Calculated properties

When BiCaO₃ (C2/c) is calculated with r2SCAN meta-GGA (remark: has imaginary modes; without LO-TO splitting), the top zone-centre optical mode is 574 cm⁻¹. When Hf₅In₄Ir₂ (Pbam) is calculated with r2SCAN meta-GGA, the (ρλ)_max (worst transport axis) is 134 ×10⁻¹⁶ Ω m². When ScSbSe3 (R3m) is calculated with r²SCAN and r²SCAN+rVV10, the static dielectric constant ε0 is 38.5. When Tl4CrSe4 (C2/m) is calculated with r²SCAN + spin-orbit coupling, the magnetocrystalline energy is 0.26 meV per magnetic atom and the spin magnetisation is 0.13 T. We ran r²SCAN+rVV10 with HSE06 band edges on Fm-3m GeTe(100) on P63/mmc InGaO3(11-20) and found that its VBO (GeTe relative to InGaO₃) is 3.29 eV and its CBO (GeTe relative to InGaO₃) is 0.28 eV. We ran r2SCAN meta-GGA on Hf₃Lu₄O₁₂ (P1̄) and found that its rate of change of the top mode's frequency with pressure is 4.0 cm-1/GPa, its γi of the highest-frequency mode is 0.97, its minimum phonon Gruneisen parameter with a low-frequency cutoff of 50 cm-1 is -0.2 and its K0 is 180 GPa. We ran HSE06 hybrid DFT on Ca2HfZrGe2O10 (P-1) (remark: doubtful: the cells may differ in a second way, such as a distortion that only some of them made, so their differences needn't come from the stated change) and found that its frequency of the highest optical mode at Γ in the computed cell is 875.1 cm⁻¹. When BiCl₁₂Fr₄Sb (P4/mmm) is calculated with r²SCAN+rVV10, the Vzz(Sb) is -1.95 ×10²¹ V/m², the quadrupole asymmetry parameter for antimony is 0.00, the modulus of the antimony nuclear quadrupole coupling e²Qq/h is 25.7 MHz and the Sb NQR frequency ν_NQR (highest line) is 7.70 MHz. We ran DD-r²SCANH on S₆Sc₃Y (Cm) and found that its calculated Eg is 2.94 eV. We ran r²SCAN+U and HSE06 on MgMoO₆Sc₂ (P1) (remark: signs depend on the cell's orientation) and found that its piezoelectric stress coefficient e11 is 0.10 C/m2, its piezoelectric stress coefficient e12 is 0.29 C/m2, its piezoelectric stress coefficient e13 is 0.03 C/m2, its piezoelectric stress coefficient e14 is 0.22 C/m2, its piezoelectric stress coefficient e15 is 0.02 C/m2 and its piezoelectric stress coefficient e16 is 0.02 C/m2. We ran r²SCAN+rVV10 on CaK₂O₆Se₂ (R3̄) and found that its density is 3.46 g/cc and its cohesive energy (E_coh) is 4.27 eV/atom. When a (12̄0) slab of O₁₂Sc₄Zr₃ (P1̄) is calculated with r2SCAN meta-GGA, the specific surface energy is 1.11 J/m². We ran r2SCAN meta-GGA on Au₃Cu₄Pt (I4/mmm) and found that its 5d-projected electron count per Pt site in the occupied bands is 9.3, its occupied Pt 5d band centre relative to EF is -2.99 eV, its 3d-projected electron count per Cu site in the occupied bands is 9.8, its occupied Cu 3d band centre relative to EF is -2.47 eV, its 5d-projected electron count per Au site in the occupied bands is 9.7 and its occupied Au 5d band centre relative to EF is -4.89 eV. We ran r2SCAN meta-GGA on InN₂SY₄ (P6̄m2) and found that its color coordinate L* is 68, its a* is -4, its b* coordinate in CIELAB colour space is 1 and its C* value in CIELAB color space is 4. We ran r²SCAN+rVV10 on AlBaGaSe₄ (P4/nbm) and found that its Pugh's ratio B/G is 1.74, its longitudinal wave speed cL is 3.55 km/s, its transverse sound velocity is 2.03 km/s, its average acoustic velocity is 2.25 km/s, its Debye temperature is 219 K and its minimum lattice thermal conductivity is 0.45 W/(m K). We ran r2SCAN meta-GGA on ZrIrPdZn (F-43m) and found that its 4d-projected electron count per Zr site in the occupied bands is 3.0, its occupied Zr 4d band centre relative to EF is -3.24 eV, its 5d-projected electron count per Ir site in the occupied bands is 8.2, its occupied Ir 5d band centre relative to EF is -2.86 eV, its 4d-projected electron count per Pd site in the occupied bands is 9.3 and its occupied Pd 4d band centre relative to EF is -3.76 eV. We ran r²SCAN+rVV10 shifted to the HSE06 gap on C₁₆H₁₃ClOS (Cc) and found that its n(0) is 1.97, its high-frequency dielectric constant is 3.87, its real refractive index (589 nm) is 2.18, its long-wavelength Δn is 0.744, its birefringence at 589 nm is 1.161 and its photon energy hν at the 1 per micron onset of direct absorption is 2.72 eV. We ran r²SCAN+rVV10 on SmHgW2O8 (P-1) (remark: 4f levels left out) and found that its calculated smallest direct band-gap energy Eg,dir is 3.21 eV. We ran r2SCAN meta-GGA on TiTa5Nb4 (P4/mmm) and found that its ħω_p is 5.77 eV, its root mean square (RMS) electron velocity on the Fermi surface is 4.20 ×10⁵ m/s, its interconnect figure of merit ρλ is 6.69 ×10⁻¹⁶ Ω m², its minimum plasma energy ħω_p is 4.01 eV, its ħω_p (max) is 6.47 eV and its ρ0λ along the best axis is 5.34 ×10⁻¹⁶ Ω m². When He migration by the interstitial mechanism in HfO2 (polar orthorhombic, charge 0) is calculated with RPA+ on r²SCAN's orbitals (remark: this method missed its lab check), the ΔEm ([0 0 1] direction) is 1.49 eV. We ran r²SCAN with HSE06 band edges on a native oxygen interstitial in La₂O₇Zr₂ pyrochlore (at the allowed chemical potentials that minimize its formation energy) and found that its ΔHf (EF = E_VBM + Eg/2) is -0.72 eV. We ran r²SCAN+rVV10 with HSE06 band edges on monoclinic Y₂SiO₅(101̄) covered by cubic BeS(111)B and found that its VBO (BeS relative to Y₂SiO₅) is 2.87 eV and its CBO (BeS relative to Y₂SiO₅) is 0.39 eV. When C8H12CdN6O4S2 (P21/c) is calculated with r²SCAN+rVV10, the C11 is 65.3 GPa, the C12 is 14.2 GPa, the C13 is 25.1 GPa, the C22 is 23.4 GPa, the C23 is 13.4 GPa and the C33 is 42.7 GPa. When Na2TlSbSe4 (I-42m) is calculated with r²SCAN-L (remark: doubtful), the orientationally averaged effective hole mass (harmonic average) is 1.355 m₀.